Calculated properties

| crystal | symmetry | method | remark | enthalpy of formation [eV atom⁻¹] |
|---|---|---|---|---|
| cubic MnFeNiGa | F$\bar{4}$3m, cubic | MACE-MPA-0 (machine-learned potential) | - | -0.2 |
| CsNa2YBi2 | P2/c | r²SCAN | - | -0.7 |
| hexagonal Mo$_3$Se$_2$S$_4$ | P$\bar{6}$m2, hexagonal | r2SCAN+rVV10 | - | -0.9 |
| A15 V$_3$Pt | - | OFR2 | - | -0.5 |
| monoclinic Cs$_2$KInBr$_2$Cl$_2$ | P2/m, monoclinic | revTPSS | doubtful: it includes the strain energy of another functional's geometry | -1.6 |
| orthorhombic C$_4$H$_8$N$_2$O$_4$ | Pbca, orthorhombic | r2SCAN+rVV10 | - | -0.6 |
| monoclinic InB$_3$P$_3$As | Cm, monoclinic | PET-OMat-S (machine-learned potential) | - | 0.1 |
| IrPtAl4 | C2/m | MS0 | - | -0.8 |